## GdTeCl (P4/nmm)
r2SCAN results
electron effective mass: 0.39 electron masses

## Cs$_{2}$KCoCl$_{6}$ (Immm)
r2SCAN+U+rVV10 results
electron effective mass: 28.00 electron masses

## Th(NO3)2(OH)2·2H2O (C2/c)
r2SCAN+rVV10 results
electron effective mass: 6.40 electron masses

## In$_{7}$IrVO$_{8}$ (F$\bar{4}$3m)
r2SCAN results
electron effective mass: 0.30 electron masses